* amorphous Hf0.8Al0.2O1.16N0.5 on top of GaN: r2SCAN with hybrid band edges (remark: a learned potential made the glass; this method failed a lab check: barrier for electrons) CBO (Hf0.8Al0.2O1.16N0.5 relative to GaN) 0.999 eV